| Formula | Space group | Functional | Bulk modulus [GPa] |
|---|---|---|---|
| AgTaO3 | R-3c | r2SCAN | 194 |